Calculated properties

We ran r²SCAN on WRh3 (P63/mmc) (remark: without LO-TO splitting) and found that its highest-frequency Γ mode without LO–TO splitting is 250 cm-1.

When Sc2PS (#166) is calculated with r²SCAN, the root-mean-square Fermi speed ⟨v_F²⟩^(1/2) is 6.83 10⁵ m/s, the ω_p,a is 5.11 eV, the ω_p (E ∥ b) is 5.11 eV and the ω_p (E ∥ c) is 4.65 eV.

When FeScIn2O6 (R3) is calculated with r²SCAN+U, the largest spin magnetic moment in an atom-centered sphere is 4.00 μB.

When the (10-1) face of Nb2Se3 (#11) (Se-terminated, with Se and Se beneath) is calculated with r²SCAN, the γ_surf is 0.1 J m⁻².

We ran r²SCAN+D3(BJ) on C10H6N4O4 (Fmmm) (remark: doubtful) and found that its harmonic average of the effective mass of holes over crystal directions is 1.803 m0.

When Sr2H2Po (#139) is calculated with r²SCAN, the mean net atomic charge of Sr from Bader analysis is 1.47 e, the mean net atomic charge of H from Bader analysis is -0.77 e and the mean net atomic charge of Po from Bader analysis is -1.41 e.

We ran r²SCAN on the (100) face of Y2InSn2 (#127) (slab thickness = 7.7 Å) (remark: doubtful) and found that its D(E) averaged from about 0.2 eV below to about 0.2 eV above E_F is 0.441 states/eV per atom.

When La3AuIn2 (#123) is calculated with GGA-PBEsol (remark: without LO-TO splitting), the highest-frequency Γ mode without LO–TO splitting is 114 cm-1.